First-principles data

The (100) surface of La3CoBi (I4/mcm, #140) (d_slab = 7.4 Å) was studied in DFT-HSE06, where its work function equals 2.20 eV.